| crystal | space group | system | method | result | observed |
|---|---|---|---|---|---|
| Ba$_2$GeF$_8$ | C2/m, No. 12 | - | G0W0+BSE | binding energy of the first direct exciton 1.893 eV; lowest dipole-allowed exciton energy 7.689 eV; BSE refractive index at 589 nm 1.489 | - |
| ZnCN$_2$ | P6$_3$/mmc, No. 194 | - | HSE06+BSE | binding energy of the first direct exciton 0.418 eV; BSE refractive index at 589 nm 2.180 | - |
| CH$_5$NO$_2$ | Pc, No. 7 | - | HSE06+BSE | binding energy of the first direct exciton 3.834 eV; lowest dipole-allowed exciton energy 5.564 eV; BSE refractive index at 589 nm 1.595 | - |
| Kr | P6$_3$/mmc, No. 194 | external pressure of 2 GPa | HSE06+BSE | binding energy of the first direct exciton 1.199 eV; lowest dipole-allowed exciton energy 7.651 eV; BSE refractive index at 589 nm 1.615 | Kr (solid, Fm-3m) at ambient pressure: exciton binding energy = 1.5 eV (single crystal, n=1 Frenkel exciton), refractive index = 1.346 (at 546.1 nm, solid at the triple point) |